{"compound": "Ca2AlTaO6", "space_group": "#12", "method": "r²SCAN", "energy above hull [meV/atom]": 9, "cohesive energy [eV/atom]": 6.63, "density [g/cm³]": 5.75, "formation energy with spin-orbit coupling [eV/atom]": -3.355}
{"compound": "Mn(H2PO2)2", "space_group": "#148", "method": "r²SCAN", "energy above hull [meV/atom]": 43, "cohesive energy [eV/atom]": 4.08, "density [g/cm³]": 1.86}
{"compound": "Ba4Pd", "space_group": "C2/c", "method": "r2SCAN+rVV10", "energy above hull [meV/atom]": 0.0, "cohesive energy [eV/atom]": 2.93, "density [g/cm³]": 4.07}
{"compound": "Ni(OH)2", "space_group": "#8", "method": "r2SCAN+U", "energy above hull [meV/atom]": 0.0, "density [g/cm³]": 4.10, "measured": "Ni(OH)2 (P-3m1): density 3.94 g/cm³ (X-ray)"}
{"compound": "KMnVCl6", "space_group": "#149", "method": "r2SCAN+U+rVV10", "energy above hull [meV/atom]": 17, "density [g/cm³]": 2.48}
{"compound": "filled skutterudite CeFe4P12", "space_group": "Im-3", "method": "r²SCAN", "energy above hull [meV/atom]": 0.0, "cohesive energy [eV/atom]": 4.32, "density [g/cm³]": 5.22}
{"compound": "C19H17Cl2PPd", "space_group": "P-1", "method": "r2SCAN+rVV10", "energy above hull [meV/atom]": 140, "cohesive energy [eV/atom]": 5.00, "density [g/cm³]": 1.72}
{"compound": "Ag2HfTeO6", "space_group": "R3", "method": "r²SCAN", "energy above hull [meV/atom]": 42, "cohesive energy [eV/atom]": 4.72, "density [g/cm³]": 7.37, "formation energy with spin-orbit coupling [eV/atom]": -1.564}
{"compound": "RbAgRuF6", "space_group": "#149", "method": "r²SCAN", "energy above hull [meV/atom]": 33, "cohesive energy [eV/atom]": 3.79, "density [g/cm³]": 3.94}
{"compound": "CaGe2VO6", "space_group": "C2/c", "method": "r2SCAN+U", "energy above hull [meV/atom]": 62, "density [g/cm³]": 4.54}
{"compound": "alpha-Dy2S3", "method": "r²SCAN", "remark": "4f levels left out", "energy above hull [meV/atom]": 13, "density [g/cm³]": 6.52, "measured": "density 6.5 g/cm³ (type A)"}
{"compound": "K2Ni3Se4", "space_group": "#70", "method": "r²SCAN", "energy above hull [meV/atom]": 0.0, "cohesive energy [eV/atom]": 3.61, "density [g/cm³]": 4.51}
{"compound": "Gd5Tc2O12", "space_group": "#12", "method": "r²SCAN", "energy above hull [meV/atom]": 0.0, "cohesive energy [eV/atom]": 6.60, "density [g/cm³]": 7.58}
{"compound": "Au2F5", "space_group": "#2", "method": "r²SCAN", "energy above hull [meV/atom]": 21, "cohesive energy [eV/atom]": 2.70, "density [g/cm³]": 7.64, "formation energy with spin-orbit coupling [eV/atom]": -1.110}
{"compound": "CsGdZnTeSe2", "space_group": "Cmcm", "method": "r2SCAN+rVV10", "energy above hull [meV/atom]": 18, "cohesive energy [eV/atom]": 3.95, "density [g/cm³]": 5.32, "formation energy with spin-orbit coupling [eV/atom]": -1.505}
{"compound": "AcBiPa2O8", "space_group": "#47", "method": "r²SCAN", "energy above hull [meV/atom]": 47, "cohesive energy [eV/atom]": 6.79, "density [g/cm³]": 9.99, "formation energy with spin-orbit coupling [eV/atom]": -3.314}
{"compound": "C4H5NO2S2", "space_group": "#19", "method": "r2SCAN+rVV10", "energy above hull [meV/atom]": 174, "cohesive energy [eV/atom]": 4.58, "density [g/cm³]": 1.82}
{"compound": "NH4Be(NH3)F3·NH3", "space_group": "P212121", "method": "r2SCAN+rVV10", "energy above hull [meV/atom]": 2, "cohesive energy [eV/atom]": 3.77, "density [g/cm³]": 1.45}
{"compound": "K2Li4SbP", "space_group": "#25", "method": "r²SCAN", "energy above hull [meV/atom]": 47, "cohesive energy [eV/atom]": 2.41, "density [g/cm³]": 2.18, "formation energy with spin-orbit coupling [eV/atom]": -0.667}
{"compound": "Y2MnScS6", "space_group": "#14", "method": "r²SCAN", "energy above hull [meV/atom]": 36, "cohesive energy [eV/atom]": 5.27, "density [g/cm³]": 3.84}
{"compound": "Rb2KSbS4", "space_group": "#121", "method": "r2SCAN+rVV10", "energy above hull [meV/atom]": 17, "cohesive energy [eV/atom]": 3.28, "density [g/cm³]": 3.15, "formation energy with spin-orbit coupling [eV/atom]": -1.065}
{"compound": "C16H14CuIN2S3", "space_group": "#2", "method": "r2SCAN+rVV10", "energy above hull [meV/atom]": 220, "cohesive energy [eV/atom]": 4.87, "density [g/cm³]": 2.00, "formation energy with spin-orbit coupling [eV/atom]": 0.012}
{"compound": "MgI2·H2O", "space_group": "#62", "method": "r2SCAN+rVV10", "energy above hull [meV/atom]": 0.0, "cohesive energy [eV/atom]": 3.23, "density [g/cm³]": 3.85, "formation energy with spin-orbit coupling [eV/atom]": -1.183}
{"compound": "AgCu2RuF8", "space_group": "#2", "method": "r²SCAN", "energy above hull [meV/atom]": 51, "cohesive energy [eV/atom]": 3.70, "density [g/cm³]": 5.17}
{"compound": "BaAlGeH", "space_group": "#156", "method": "r²SCAN", "energy above hull [meV/atom]": 0.0, "cohesive energy [eV/atom]": 3.60, "density [g/cm³]": 4.59}
{"compound": "C14H12Cl2O2", "space_group": "P-1", "method": "r2SCAN+rVV10", "energy above hull [meV/atom]": 218, "cohesive energy [eV/atom]": 4.98, "density [g/cm³]": 1.56}
{"compound": "Rb2LaYTe4", "space_group": "P2/m", "method": "r2SCAN+rVV10", "energy above hull [meV/atom]": 7, "cohesive energy [eV/atom]": 4.23, "density [g/cm³]": 4.88, "formation energy with spin-orbit coupling [eV/atom]": -1.688}
{"compound": "KAgUCl6", "space_group": "#163", "method": "r2SCAN+U", "energy above hull [meV/atom]": 2, "density [g/cm³]": 3.47}
{"compound": "CsPbBrCl2", "space_group": "#127", "method": "r2SCAN+rVV10", "energy above hull [meV/atom]": 11, "cohesive energy [eV/atom]": 3.31, "density [g/cm³]": 4.56, "formation energy with spin-orbit coupling [eV/atom]": -1.652}
{"compound": "ScP3O9", "space_group": "Cc", "method": "r²SCAN", "energy above hull [meV/atom]": 8, "cohesive energy [eV/atom]": 5.74, "density [g/cm³]": 2.70, "measured": "ScP3O9 (I-43d): density 2.53 g/cm³ (calculated from X-ray cell)"}
{"compound": "SrMg2MoN4", "space_group": "#31", "method": "r²SCAN", "energy above hull [meV/atom]": 25, "cohesive energy [eV/atom]": 4.77, "density [g/cm³]": 4.09}
{"compound": "Cs3Rb2InCl6", "space_group": "C2/m", "method": "r2SCAN+rVV10", "energy above hull [meV/atom]": 61, "cohesive energy [eV/atom]": 3.27, "density [g/cm³]": 3.31}